crystal; symmetry; system; expt.; theory; result
BaFeCoP2; I-4m2; (100) surface, 5.6 Å film; -; PBEsol+DMFT; electronic heat capacity coefficient γ 17.335 mJ/(mol K²)
trigonal LiCeMg2Ge2; P-3m1; -; -; r²SCAN; "energy above hull 0.0 meV/atom; cohesive energy 3.40 eV/atom; states at Fermi level 0.05 per eV per atom; unenhanced Sommerfeld coefficient 0.72 mJ/(mol K²); density 4.47 g/cm³"
cubic TiMnPtGa; F-43m; -; -; r²SCAN; "energy above hull 120 meV/atom; cohesive energy 4.69 eV/atom; states at Fermi level 0.69 per eV per atom; unenhanced Sommerfeld coefficient 6.52 mJ/(mol K²); density 10.38 g/cm³; formation energy with spin-orbit coupling -0.579 eV/atom"
tetragonal V4Rh4Ir5; I4/m; -; -; r²SCAN; "energy above hull 64 meV/atom; cohesive energy 6.30 eV/atom; states at Fermi level 0.83 per eV per atom; unenhanced Sommerfeld coefficient 25.5 mJ/(mol K²); density 14.67 g/cm³; formation energy with spin-orbit coupling -0.449 eV/atom"
monoclinic CdSO4·H2O; P21/c; -; standard entropy 154 J/(mol K) for CdSO4(H2O) (monoclinic, 298 K); r²SCAN; "vibrational entropy (50 K) 17.1 J/(mol K); vibrational entropy (100 K) 48.6 J/(mol K); vibrational entropy (200 K) 105.3 J/(mol K); vibrational entropy (298 K) 151.2 J/(mol K); vibrational entropy (600 K) 258.3 J/(mol K); vibrational entropy (1000 K) 353.7 J/(mol K)"
Pb2Be4O7; P63mc; -; -; r2SCAN, harmonic, at constant volume; harmonic heat capacity at 298 K by r2SCAN 212 J/(mol K)
LaTaRu; P4/nmm; -; -; r²SCAN; "energy above hull 112 meV/atom; cohesive energy 6.28 eV/atom; states at Fermi level 1.14 per eV per atom; unenhanced Sommerfeld coefficient 8.07 mJ/(mol K²); density 10.08 g/cm³; formation energy with spin-orbit coupling -0.227 eV/atom"
Zr3Pd4P4; Pm; -; -; r²SCAN; "energy above hull 12 meV/atom; cohesive energy 5.34 eV/atom; states at Fermi level 0.11 per eV per atom; unenhanced Sommerfeld coefficient 2.9 mJ/(mol K²); density 7.36 g/cm³"
Y5Co; C2/m; -; -; r²SCAN; "energy above hull 44 meV/atom; cohesive energy 4.22 eV/atom; states at Fermi level 0.68 per eV per atom; unenhanced Sommerfeld coefficient 9.66 mJ/(mol K²); density 4.83 g/cm³"
trigonal DyTiSbO6; P312; -; -; a learned potential, harmonic, on a structure that the potential relaxed and DFT didn't; "ratio of the lowest phonon gap's upper edge to its lower (1 if there is no gap) by a learned potential 1.06; zero-point energy by a learned potential 71.1 meV per atom; vibrational entropy at 298 K by a learned potential 164.7 J/(mol K)"
orthorhombic TiSi (titanium monosilicide); Cmcm; -; -; PBEsol+DMFT; electronic heat capacity coefficient γ 1.826 mJ/(mol K²)
spinel CuTi2S4; -; -; -; r²SCAN; "vibrational entropy (50 K) 13.3 J/(mol K); vibrational entropy (100 K) 51.8 J/(mol K); vibrational entropy (200 K) 129.5 J/(mol K); vibrational entropy (298 K) 189.0 J/(mol K); vibrational entropy (600 K) 303.8 J/(mol K); vibrational entropy (1000 K) 391.3 J/(mol K)"
monoclinic Pd8AuIn2; C2/m; -; -; r²SCAN; "energy above hull 36 meV/atom; cohesive energy 4.08 eV/atom; states at Fermi level 0.40 per eV per atom; unenhanced Sommerfeld coefficient 10.4 mJ/(mol K²); density 12.07 g/cm³; formation energy with spin-orbit coupling -0.355 eV/atom"
triclinic Sr4SnN4; P-1; -; -; r2SCAN, quasi-harmonic to first order, at constant pressure, with the electrons' part, if any; heat capacity at constant pressure at 300 K by r2SCAN 197.1 J/(mol K)
Ti2AlN; P63/mmc; -; Sommerfeld coefficient 5.92 mJ/(mol K²) (MAX phase, low-temperature heat capacity); PBEsol+DMFT; electronic heat capacity coefficient γ 5.592 mJ/(mol K²)
ZrTiSn; -; film, in (001) orientation,, about 8 Å thick, orientation given in the ordered crystal's axes, with silicon in place of the outermost tin; -; PBEsol+DMFT; electronic heat capacity coefficient γ 13.908 mJ/(mol K²)
tetragonal Ca2NiPd4Ge3; P-4m2; -; -; r²SCAN; "energy above hull 98 meV/atom; cohesive energy 4.29 eV/atom; states at Fermi level 0.62 per eV per atom; unenhanced Sommerfeld coefficient 14.7 mJ/(mol K²); density 7.19 g/cm³"
monoclinic Sc2PtSi2; C2/m; -; -; r²SCAN; "energy above hull 33 meV/atom; cohesive energy 5.70 eV/atom; states at Fermi level 0.50 per eV per atom; unenhanced Sommerfeld coefficient 5.85 mJ/(mol K²); density 6.54 g/cm³; formation energy with spin-orbit coupling -1.084 eV/atom"
orthorhombic Mo3CrB4; Amm2; -; -; r²SCAN; "energy above hull 27 meV/atom; cohesive energy 6.12 eV/atom; states at Fermi level 0.47 per eV per atom; unenhanced Sommerfeld coefficient 8.88 mJ/(mol K²); density 7.99 g/cm³"
LaCoGe; Pnma; -; -; r²SCAN; "energy above hull 107 meV/atom; cohesive energy 4.71 eV/atom; states at Fermi level 0.46 per eV per atom; unenhanced Sommerfeld coefficient 3.24 mJ/(mol K²); density 7.61 g/cm³"
rhombohedral BaSrCa2Au4; R-3m; -; -; r²SCAN; "energy above hull 77 meV/atom; cohesive energy 3.46 eV/atom; states at Fermi level 0.56 per eV per atom; unenhanced Sommerfeld coefficient 10.64 mJ/(mol K²); density 8.01 g/cm³; formation energy with spin-orbit coupling -0.751 eV/atom"
hexagonal Nb2BP; P63/mmc; -; -; r²SCAN; "energy above hull 41 meV/atom; cohesive energy 6.55 eV/atom; states at Fermi level 0.27 per eV per atom; unenhanced Sommerfeld coefficient 2.56 mJ/(mol K²); density 6.67 g/cm³"
tetragonal Na2Fe2OSe2; I4/mmm; -; -; r²SCAN; "isochoric heat capacity (50 K) 47.6 J/(mol K); isochoric heat capacity (100 K) 108.5 J/(mol K); isochoric heat capacity (200 K) 149.8 J/(mol K); isochoric heat capacity (298 K) 162.4 J/(mol K); isochoric heat capacity (600 K) 171.5 J/(mol K); isochoric heat capacity (1000 K) 173.6 J/(mol K)"
Ag9In4 in which Au and Ga respectively replace 11 of 36 Ag and 3 of 16 In atoms; -; -; -; r²SCAN; "volume change on forming from the elements -5.51 %; heat of formation -0.116 eV/atom; energy above competing phases 0.028 eV/atom"